First-principles data

Q: What does DFT-PBEsol give for Cd2BeSe3 in P3m1?
A: The lowest optical phonon frequency at Γ (imaginary shown as negative) is 23.17 1/cm.

Q: What does DFT (r2SCAN) give for potassium hexafluoroaurate(V) in R-3 (with the lattice vectors of RbAuF6)?
A: The lowest optical phonon frequency at Γ (imaginary shown as negative) is 60.67 1/cm, the average ε∞ is 2.361, the isotropically averaged refractive index n(λ → ∞) is 1.536 and the double refraction (ne − no) is 0.037.

Task: estimate the DFT-PBEsol result for Hg3Zn2Te5 in R3m.
Answer: lowest optical phonon frequency at Γ (imaginary shown as negative) 17.91 1/cm and basal-plane (⊥ c) lattice thermal conductivity at room temperature 1.724 W/(m K)

Task: estimate the PET-OMAD-S (machine-learned potential) result for Ru2WNbTa2 in Cmmm (uniaxial strain ∥ [001]: +1.5%).
Answer: lowest optical phonon frequency at Γ (imaginary shown as negative) 104.3 1/cm

Task: estimate the DFT-PBEsol result for CaInGeH in P3m1.
Answer: lowest optical phonon frequency at Γ (imaginary shown as negative) 123.6 1/cm

Task: estimate the DFT (r2SCAN) result for Ga2Al3P2Sb3 in R3m (at 1.5 GPa).
Answer: lowest optical phonon frequency at Γ (imaginary shown as negative) 38.11 1/cm

Task: estimate the optB88-vdW result for rubidium calcium hydride in Pm-3m.
Answer: lowest optical phonon frequency at Γ (imaginary shown as negative) 108.0 1/cm

Task: estimate the DFT-PBEsol result for CuSrSi in I41md.
Answer: lowest optical phonon frequency at Γ (imaginary shown as negative) 102.2 1/cm

Q: What does SevenNet-0 (machine-learned potential) give for Fe3MnSe4 in P-42m?
A: The lowest optical phonon frequency at Γ (imaginary shown as negative) is 82.81 1/cm.

Q: What does PET-OMAD-S (machine-learned potential) give for GaBa4 in I4/m?
A: The lowest optical phonon frequency at Γ (imaginary shown as negative) is 46.51 1/cm.

Task: estimate the DFT (r2SCAN) result for AgLaCaSe3 in P21/m.
Answer: lowest optical phonon frequency at Γ (imaginary shown as negative) 46.35 1/cm, average κL at room temperature 1.367 W/(m K) and isotopically pure lattice thermal conductivity κ_pure at room temperature, averaged over x, y and z 1.376 W/(m K)

Task: estimate the DFT (r2SCAN) result for Mo4Ti in R-3m.
Answer: lowest optical phonon frequency at Γ (imaginary shown as negative) 205.2 1/cm

Task: estimate the DFT (r2SCAN) result for Ti2ZnN in P63/mmc (+2% biaxial strain in the (0001) plane).
Answer: lowest optical phonon frequency at Γ (imaginary shown as negative) 84.05 1/cm

Task: estimate the DFT-PBEsol result for MgCd4Se2Te3 in Imm2.
Answer: lowest optical phonon frequency at Γ (imaginary shown as negative) 28.21 1/cm

Task: estimate the PET-OMat-S (machine-learned potential) result for Ru2CaP2 in I4/mmm.
Answer: lowest optical phonon frequency at Γ (imaginary shown as negative) 153.9 1/cm

Q: What does rVV10 give for IBr3 in P-1?
A: The lowest optical phonon frequency at Γ (imaginary shown as negative) is 37.81 1/cm.

Task: estimate the DFT-PBEsol result for SbRh3 in Pm-3m.
Answer: lowest optical phonon frequency at Γ (imaginary shown as negative) 129.1 1/cm

Task: estimate the DFT-PBEsol result for Al3RuNb2 in P63/mmc.
Answer: lowest optical phonon frequency at Γ (imaginary shown as negative) 95.63 1/cm, phonon-limited basal-plane resistivity at room temperature 47.31 μΩ cm, phonon resistivity ρph parallel to c at room temperature 33.65 μΩ cm, electron-phonon mass enhancement parameter λ 0.402 and average distance an electron travels between collisions at room temperature 3.997 nm

Task: estimate the DFT (r2SCAN) result for LaAg5Ba2Se5S in Cm (+0.5% (010) biaxial strain).
Answer: lowest optical phonon frequency at Γ (imaginary shown as negative) 32.13 1/cm, average ε∞ 6.939 and isotropically averaged refractive index n(λ → ∞) 2.634

Q: What does DFT (r2SCAN) give for Ir2InGe in P4/mmm?
A: The lowest optical phonon frequency at Γ (imaginary shown as negative) is 39.97 1/cm.

Task: estimate the hybrid DFT (HSE06) result for Ag4PdRh in Pmmm.
Answer: lowest optical phonon frequency at Γ (imaginary shown as negative) 51.31 1/cm

Q: What does hybrid DFT (HSE06) give for lead(II) metavanadate in C2/m?
A: The lowest optical phonon frequency at Γ (imaginary shown as negative) is 58.67 1/cm.

Task: estimate the DFT-PBEsol result for Ag2HfP2 in P-3m1.
Answer: lowest optical phonon frequency at Γ (imaginary shown as negative) 76.94 1/cm

Q: What does DFT (r2SCAN) give for ZrAg3KSe4 in P-43m?
A: The lowest optical phonon frequency at Γ (imaginary shown as negative) is 36.22 1/cm.

Q: What does DFT-PBEsol give for CsClF6 in R-3?
A: The lowest optical phonon frequency at Γ (imaginary shown as negative) is 36.28 1/cm, the average ε∞ is 2.424, the isotropically averaged refractive index n(λ → ∞) is 1.557 and the double refraction (ne − no) is 0.021.

Task: estimate the SevenNet-0+D3(BJ) (machine-learned potential) result for HfYSbO6 in P312.
Answer: lowest optical phonon frequency at Γ (imaginary shown as negative) 91.50 1/cm

Q: What does DFT (r2SCAN) give for Mg3Zn4O7 in R3m (+2% biaxial strain in the (0001) plane)?
A: The lowest optical phonon frequency at Γ (imaginary shown as negative) is 50.22 1/cm, the average ε∞ is 3.659 and the isotropically averaged refractive index n(λ → ∞) is 1.913.

Task: estimate the DFT (r2SCAN) result for VMoN in P4/nmm.
Answer: lowest optical phonon frequency at Γ (imaginary shown as negative) 140.9 1/cm

Task: estimate the DFT (r2SCAN) result for Au4AgSr2Sb3 in P-4m2 (with the lattice vectors of Ba2AgAu4Sb3).
Answer: lowest optical phonon frequency at Γ (imaginary shown as negative) -40.97 1/cm

Q: What does DFT (LDA) give for Bi2Te5 in C2/m?
A: The lowest optical phonon frequency at Γ (imaginary shown as negative) is 25.40 1/cm.

Task: estimate the DFT-PBEsol result for Y2BaS2Se2 in Cccm.
Answer: lowest optical phonon frequency at Γ (imaginary shown as negative) -60.17 1/cm, average ε∞ 5.696 and isotropically averaged refractive index n(λ → ∞) 2.387

Task: estimate the DFT (r2SCAN) result for Ta8AlGaGe2 in P422 (-2.4% biaxial strain in the (001) plane).
Answer: lowest optical phonon frequency at Γ (imaginary shown as negative) 93.56 1/cm